First-principles data

[DFT (r2SCAN)] CuHgSeCl (space group Pbam): heat capacity at constant volume (50 K) = 49.2 J/(mol K), heat capacity at constant volume (100 K) = 75.2 J/(mol K), heat capacity at constant volume (200 K) = 91.6 J/(mol K), heat capacity at constant volume (298 K) = 96.0 J/(mol K), heat capacity at constant volume (600 K) = 98.8 J/(mol K), heat capacity at constant volume (1000 K) = 99.6 J/(mol K)
[DFT (r2SCAN)] orthorhombic La3CuGa10 (space group #47): hull distance = 3 meV atom⁻¹, E_coh per atom = 3.76 eV/atom, total DOS at the Fermi energy = 0.31 per eV per atom, unenhanced Sommerfeld coefficient γ = 10.2 mJ/(mol K²), density = 6.73 g/cm3